1. LiBa2HgPSF2 (space group P2221): r²SCAN net magnetic moment 0.00 μB per formula unit
2. tetragonal AlInMnS4 (space group I-4, No. 82): r²SCAN net magnetic moment 0.00 μB per formula unit
3. HfTiCu3 (space group P4mm): DFT-LDA net magnetic moment 0.12 μB per formula unit
4. orthorhombic Cs3LiPb4 (space group Cmcm, No. 63): r²SCAN net magnetic moment 0.00 μB per formula unit
5. rhombohedral C3Ta2Ti2 (space group R-3m, No. 166): r²SCAN net magnetic moment 0.00 μB per formula unit
6. K2CuCdF6 (space group P4/mmm): r²SCAN net magnetic moment 0.00 μB per formula unit
7. triclinic Co2N5TaZr2 (space group P-1, No. 2): r²SCAN net magnetic moment 0.00 μB per formula unit
8. hexagonal GeMnPd (space group P-62m, No. 189): AM05 net magnetic moment 3.34 μB per formula unit